DFT results

Compound	Symmetry	System	Method	N(E) within ~0.2 eV of E$_F$ [states/eV per atom]
Pd8InAl2	C2/m	(100) surface, 12.9 Å film	r2SCAN	0.395